CuAlTeSe (I212121), p-type transport
functional: HSE06 + SOC
peak thermoelectric power factor per relaxation time at 300 K for a thermopower magnitude of 100 μV/K or more: 6.7 ×10¹⁰ W/(m K² s)

Zn3P2S8 (P-4n2), p-type transport
functional: HSE06 + SOC
peak thermoelectric power factor per relaxation time at 300 K for a thermopower magnitude of 100 μV/K or more: 4.1 ×10¹⁰ W/(m K² s)

ZrRhP (Pnma), n-type carriers
functional: r²SCAN + SOC
remark: The undoped crystal's own electrons and holes change the coefficient by 10 μV/K or more up to 10²⁰ per cm³ at 300 K, up to 10²⁰ at 600 K and up to 10²¹ at 900 K, and the second set's often at heavier doping and lower temperature too. Those values, of which some even have their sign reversed, hang on the overlap, and on giving electrons and holes the same relaxation time. r2SCAN can close a real gap. HSE06 gives these bands no gap
maximum power factor divided by relaxation time at 300 K: 5.5 ×10¹⁰ W/(m K² s)
maximum power factor divided by relaxation time at 600 K: 10 ×10¹⁰ W/(m K² s)
maximum power factor divided by relaxation time at 900 K: 14 ×10¹⁰ W/(m K² s)

PbTi4(PO4)6 (R-3), electrons
functional: r²SCAN + SOC
remark: The electrons are so heavy that they may hop rather than move in bands, which the calculation assumes
maximum power factor divided by relaxation time at 300 K: 3.0 ×10¹⁰ W/(m K² s)
maximum power factor divided by relaxation time at 600 K: 3.9 ×10¹⁰ W/(m K² s)
maximum power factor divided by relaxation time at 900 K: 3.9 ×10¹⁰ W/(m K² s)